orthorhombic Bi5Au3Cs2 (space group Ibam, No. 72) | r²SCAN+rVV10 | unit cell volume 1264 Å³ | number of atoms in the cell 40 | volume per atom 31.60 Å³
orthorhombic GaAlNiY (space group Cmc21, No. 36) | MS-B86bl | cell volume V 280.8 Å³ | number of atoms in the cell 16 | volume per atom 17.55 Å³
orthorhombic VKOF3 (space group Amm2, No. 38) | r²SCAN+rVV10 | conventional cell volume (24 atoms) 356.4 Å³ | volume per atom 14.85 Å³
hexagonal ZrHf (space group P-6m2, No. 187) | r2SCAN | unit cell volume 45.74 Å³ | number of atoms in the cell 2
monoclinic GaCuNa2F6 (space group C2/m, No. 12) | SevenNet-l3i5 (machine-learned potential) | cell volume (20 atoms) 293.6 Å³
tetragonal Ta2O5 (space group I-4, No. 82) | r2SCAN | unit-cell volume 958.3 Å³ | number of formula units Z 10
beta-Y2Si2O7 (space group C2/m) | PBEsol | unit cell volume 285.6 Å³ | number of formula units Z 2
ScAlGaN3 (space group P3m1) | PET-MAD-S 1.6 (machine-learned potential) | conventional cell volume (6 atoms) 57.75 Å³
Sc2TiRh5B2 (space group P4/mbm) | r2SCAN | unit cell volume (20 atoms) 267.6 Å³
hexagonal Na3Sb | LDA | cell volume (8 atoms) 221.8 Å³ | volume per atom 27.73 Å³
tetragonal AlInHgTe4 (space group I-4, No. 82) | HISS+SOC | unit cell volume 477.3 Å³ | number of formula units Z 2 | volume per atom 34.10 Å³
GaAl2P2Sb (space group I-4m2) | PBEsol | unit-cell volume (12 atoms) 275.3 Å³ | volume per atom 22.95 Å³
β-WB | r²SCAN+SOC | volume of the conventional unit cell 82.68 Å³ | number of atoms in the cell 8 | volume per atom 10.33 Å³
monoclinic PaTl2KBr8 (space group P2/m, No. 10) | r²SCAN+rVV10 | unit cell volume (Z = 1) 476.8 Å³
Ta2WZn (space group P4/mmm) | N12 | volume of the conventional unit cell (4 atoms) 64.82 Å³ | volume per atom 16.21 Å³
tetragonal Ga2ZrMg (space group P4/mmm, No. 123) | r2SCAN | unit cell volume 71.32 Å³ | number of formula units Z 1